* Ti3P-type Nb3Si (space group P42/n): r²SCAN, intrinsic part, bands filled at 300 K r2SCAN spin Hall conductivity with spin polarization parallel to the spin current 153 ħ/e S/cm, spin Hall conductivity σ_SH from the r2SCAN meta-GGA -390 ħ/e S/cm